Simulation summary

Q: What does r²SCAN + spin-orbit coupling give for n-type conduction in NASICON-type Li3In2(PO4)3 (R-3, rhombohedral)?
A: The thermoelectric power at 600 K and a carrier density of 1e+18 cm⁻³ is -511 μV K⁻¹, the thermoelectric power at 600 K and a carrier density of 1e+19 cm⁻³ is -315 μV K⁻¹ and the thermoelectric power at 600 K and a carrier density of 1e+20 cm⁻³ is -137 μV K⁻¹.

Task: estimate the HSE06 + spin-orbit coupling result for holes in La3CuSiSe7 (P63, hexagonal).
Answer: thermoelectric power at 600 K and a carrier density of 1e+18 cm⁻³ 617 μV K⁻¹, thermoelectric power at 600 K and a carrier density of 1e+19 cm⁻³ 420 μV K⁻¹, thermoelectric power at 600 K and a carrier density of 1e+20 cm⁻³ 232 μV K⁻¹ and thermoelectric power at 600 K and a carrier density of 1e+21 cm⁻³ 69 μV K⁻¹

Q: What does r²SCAN + spin-orbit coupling give for holes in Ba3SrBi2O9 (P-3m1, trigonal) (remark: The undoped crystal's own electrons and holes change the coefficient by 10 μV/K or more up to 10¹⁸ per cm³ at 600 K and up to 10²⁰ at 900 K, and the second set's often at heavier doping and lower temperature too. Those values, of which some even have their sign reversed, hang on the gap, and on giving electrons and holes the same relaxation time. r2SCAN usually makes a gap too narrow)?
A: The thermoelectric power at 600 K and a carrier density of 1e+18 cm⁻³ is 418 μV K⁻¹, the thermoelectric power at 600 K and a carrier density of 1e+19 cm⁻³ is 612 μV K⁻¹, the thermoelectric power at 600 K and a carrier density of 1e+20 cm⁻³ is 420 μV K⁻¹ and the thermoelectric power at 600 K and a carrier density of 1e+21 cm⁻³ is 223 μV K⁻¹.

Q: What does HSE06 + spin-orbit coupling give for electrons in CsYbBr3 (Pm-3m)?
A: The thermoelectric power at 600 K and a carrier density of 1e+18 cm⁻³ is -437 μV K⁻¹, the thermoelectric power at 600 K and a carrier density of 1e+19 cm⁻³ is -243 μV K⁻¹ and the thermoelectric power at 600 K and a carrier density of 1e+20 cm⁻³ is -89 μV K⁻¹.

Task: estimate the r²SCAN + spin-orbit coupling result for n-type conduction in LaZr2F11 (Ibam, orthorhombic).
Answer: thermoelectric power at 600 K and a carrier density of 1e+18 cm⁻³ -747 μV K⁻¹, thermoelectric power at 600 K and a carrier density of 1e+19 cm⁻³ -548 μV K⁻¹, thermoelectric power at 600 K and a carrier density of 1e+20 cm⁻³ -350 μV K⁻¹ and thermoelectric power at 600 K and a carrier density of 1e+21 cm⁻³ -151 μV K⁻¹

Task: estimate the HSE06 + spin-orbit coupling result for n-type conduction in KNaTe (Pnma, orthorhombic).
Answer: thermoelectric power at 600 K and a carrier density of 1e+18 cm⁻³ -395 μV K⁻¹, thermoelectric power at 600 K and a carrier density of 1e+19 cm⁻³ -205 μV K⁻¹ and thermoelectric power at 600 K and a carrier density of 1e+20 cm⁻³ -67 μV K⁻¹

Task: estimate the HSE06 + spin-orbit coupling result for holes in Al2CTe (I-42d, tetragonal).
Answer: thermoelectric power at 600 K and a carrier density of 1e+18 cm⁻³ 696 μV K⁻¹, thermoelectric power at 600 K and a carrier density of 1e+19 cm⁻³ 498 μV K⁻¹, thermoelectric power at 600 K and a carrier density of 1e+20 cm⁻³ 308 μV K⁻¹ and thermoelectric power at 600 K and a carrier density of 1e+21 cm⁻³ 138 μV K⁻¹

Task: estimate the HSE06 + spin-orbit coupling result for holes in SrZnSn (P63/mmc).
Answer: thermoelectric power at 600 K and a carrier density of 1e+18 cm⁻³ -26 μV K⁻¹, thermoelectric power at 600 K and a carrier density of 1e+19 cm⁻³ -22 μV K⁻¹ and thermoelectric power at 600 K and a carrier density of 1e+20 cm⁻³ 13 μV K⁻¹

Q: What does HSE06 + spin-orbit coupling give for electrons in cubic Na3PSe4 (I-43m)?
A: The thermoelectric power at 600 K and a carrier density of 1e+18 cm⁻³ is -496 μV K⁻¹, the thermoelectric power at 600 K and a carrier density of 1e+19 cm⁻³ is -300 μV K⁻¹ and the thermoelectric power at 600 K and a carrier density of 1e+20 cm⁻³ is -126 μV K⁻¹.

Task: estimate the r²SCAN + spin-orbit coupling result for n-type conduction in BiGaSe3 (Ama2, orthorhombic).
Answer: thermoelectric power at 600 K and a carrier density of 1e+18 cm⁻³ -539 μV K⁻¹, thermoelectric power at 600 K and a carrier density of 1e+19 cm⁻³ -346 μV K⁻¹, thermoelectric power at 600 K and a carrier density of 1e+20 cm⁻³ -188 μV K⁻¹ and thermoelectric power at 600 K and a carrier density of 1e+21 cm⁻³ -74 μV K⁻¹

Task: estimate the r²SCAN + spin-orbit coupling result for n-type conduction in InAlSeS2 (Cmc21, orthorhombic).
Answer: thermoelectric power at 600 K and a carrier density of 1e+18 cm⁻³ -463 μV K⁻¹, thermoelectric power at 600 K and a carrier density of 1e+19 cm⁻³ -274 μV K⁻¹, thermoelectric power at 600 K and a carrier density of 1e+20 cm⁻³ -145 μV K⁻¹ and thermoelectric power at 600 K and a carrier density of 1e+21 cm⁻³ -80 μV K⁻¹

Q: What does r²SCAN + spin-orbit coupling give for n-type conduction in AsOF (Cc, monoclinic)?
A: The thermoelectric power at 600 K and a carrier density of 1e+18 cm⁻³ is -687 μV K⁻¹, the thermoelectric power at 600 K and a carrier density of 1e+19 cm⁻³ is -489 μV K⁻¹, the thermoelectric power at 600 K and a carrier density of 1e+20 cm⁻³ is -300 μV K⁻¹ and the thermoelectric power at 600 K and a carrier density of 1e+21 cm⁻³ is -142 μV K⁻¹.

Q: What does HSE06 + spin-orbit coupling give for n-type conduction in Ba2PCl (R-3m, rhombohedral)?
A: The thermoelectric power at 600 K and a carrier density of 1e+18 cm⁻³ is -598 μV K⁻¹, the thermoelectric power at 600 K and a carrier density of 1e+19 cm⁻³ is -400 μV K⁻¹, the thermoelectric power at 600 K and a carrier density of 1e+20 cm⁻³ is -210 μV K⁻¹ and the thermoelectric power at 600 K and a carrier density of 1e+21 cm⁻³ is -68 μV K⁻¹.

Task: estimate the r²SCAN + spin-orbit coupling result for electrons in monoclinic InVO4 (C2/m).
Answer: thermoelectric power at 600 K and a carrier density of 1e+18 cm⁻³ -730 μV K⁻¹, thermoelectric power at 600 K and a carrier density of 1e+19 cm⁻³ -532 μV K⁻¹, thermoelectric power at 600 K and a carrier density of 1e+20 cm⁻³ -333 μV K⁻¹ and thermoelectric power at 600 K and a carrier density of 1e+21 cm⁻³ -133 μV K⁻¹

Q: What does r²SCAN + spin-orbit coupling give for holes in ordered Cd0.5Zn0.5Te (P3m1, trigonal)?
A: The thermoelectric power at 600 K and a carrier density of 1e+18 cm⁻³ is 510 μV K⁻¹, the thermoelectric power at 600 K and a carrier density of 1e+19 cm⁻³ is 319 μV K⁻¹, the thermoelectric power at 600 K and a carrier density of 1e+20 cm⁻³ is 165 μV K⁻¹ and the thermoelectric power at 600 K and a carrier density of 1e+21 cm⁻³ is 57 μV K⁻¹.

Q: What does HSE06 + spin-orbit coupling give for holes in K2ZnTe2 (Ibam)?
A: The thermoelectric power at 600 K and a carrier density of 1e+18 cm⁻³ is 670 μV K⁻¹, the thermoelectric power at 600 K and a carrier density of 1e+19 cm⁻³ is 472 μV K⁻¹, the thermoelectric power at 600 K and a carrier density of 1e+20 cm⁻³ is 278 μV K⁻¹ and the thermoelectric power at 600 K and a carrier density of 1e+21 cm⁻³ is 104 μV K⁻¹.